Calculated properties

Ag5SbSe4 in Cmc21 by r2SCAN => band centre from the valence band top (filled shells, Se 4p) -3.18 eV
FrLuZnTe3 in Cmcm by r2SCAN+rVV10 => band centre from the valence band top (filled shells, Te 5s) -10.75 eV, electrons per atom (filled shells, Te 5p) 4.8, band centre from the valence band top (filled shells, Te 5p) -2.07 eV